First-principles data

Formula; Space group; System; Method; Surface ionization energy (IE) calculated with a semilocal XC functional [eV]; Surface χ (semilocal DFT) [eV]
Na2HgTe2; Ibam; (101) surface, atoms: as cut; r²SCAN+rVV10; 4.61; 3.84
Pb2TiO4; P42/mbc; (001) surface plane, atoms: as cut, against: water; r²SCAN+rVV10; 5.24; 3.24